Computed values

Formula & Space group & Case & Theory & Result \\
\hline
SnIn & #59 & substitutional zinc impurity at the indium site, 25% Zn-doped & DFT (PBEsol) & average DOS within approximately ±0.4 eV of the Fermi level 0.474 states/eV per atom \\
I4/mmm SrO2(001) on Pm-3m SrTiO3(100) & - & - & r2SCAN+rVV10 & ideal work of separation (W_sep) 0.60 J/m²; shortest interfacial contact distance 2.46 Å; potential step due to the interface dipole -0.45 eV \\
K4Pt2SeS3 & C2 & - & DFT (r2SCAN) & ε∞ (isotropic average) 5.098; mean long-wavelength refractive index 2.258 \\
Cu3LuBa2O6 & #123 & - & r2SCAN+U & Bader volume averaged over Ba sites 23.6 Å3; Bader volume averaged over Lu sites 11.4 Å3; Bader volume averaged over Cu sites 13.7 Å3; Bader volume averaged over O sites 12.5 Å3 \\
SnSO & #198 & - & WC & median optical transition energy 3.588 eV \\
Ag2Pd9Mn & #123 & - & DFT (r2SCAN) & Mn 3d projected DOS at the Fermi level (states/eV per Mn atom) 0.12; Pd 4d projected DOS at the Fermi level (states/eV per Pd atom) 0.97; Ag 4d projected DOS at the Fermi level (states/eV per Ag atom) 0.070 \\
Sr3Ba3Te2Se4 & #5 & - & MACE-MPA-0+D3(BJ) (machine-learned potential) & lowest zone-centre optic mode frequency (negative when imaginary) 58.22 cm-1 \\
KPHSe3 & #12 & - & r2SCAN with spin–orbit coupling & valence-band spin-splitting energy 0.00 meV; α (VB spin splitting) 0.00 eV Å; spin-orbit-induced spin splitting in the conduction band 0.00 meV; SOC-induced spin-splitting parameter α (conduction band) 0.00 eV Å \\
KCo3Al6Si2 & P4mm & - & DFT (r2SCAN) & calculated density 3.90 g/cm3; decomposition energy (negative if stable) 134 meV per atom; energy of cohesion 4.07 eV/atom; Fermi-level density of states 0.25 per eV per atom \\
CuTaO3 & R-3c & - & derived from the RPA on the volume (on r2SCAN's orbitals) & density calculated in the random-phase approximation 8.82 g/cm3 \\
Ti(CO3)2 (titanium(IV) carbonate) & #205 & - & DFT (r2SCAN) & self-trapping energy EST of a hole 0.56 eV; self-trapped hole (STH) level above Ev 1.72 eV \\
RhMn2Ti & #99 & - & DFT (r2SCAN) & net spin moment 0.52 μ_B/atom \\